[DFT (PBEsol)] RaMgPH (space group P3m1): energy of formation = -0.74 eV per atom
[r2SCAN+rVV10] Mg3ZnO4 (space group Cm): energy of formation = -2.59 eV per atom
[MACE-MPA-0 (machine-learned potential)] hexagonal Al₂FeTa₆ (space group No. 189): energy of formation = -0.15 eV per atom
[DFT (r2SCAN)] hexagonal hafnium diboride: energy of formation = -1.07 eV per atom [experiment: formation enthalpy -335.98 kJ/mol, or -1.1607 eV/atom (AlB2 type, 298 K)]
[DFT (r2SCAN)] tetragonal Ga₃Au₅Ca₂ (space group No. 115): energy of formation = -0.53 eV per atom
[DFT (r2SCAN)] orthorhombic Ca₃AsP (space group No. 62): energy of formation = -1.36 eV per atom
[DFT (r2SCAN)] tetragonal Pd₁₅MgLa₄ (space group No. 123): energy of formation = -0.74 eV per atom
[optB86b-vdW] trigonal Sn₂Sr₆O (space group No. 164) (remark: doubtful: it includes the strain energy of another functional's geometry): energy of formation = -1.08 eV per atom